Q: What does WC give for GdTeCl [P4/nmm] (remark: doubtful: the gap is so narrow that the bands may be inverted)?
A: The electron effective mass is 0.62 m_e.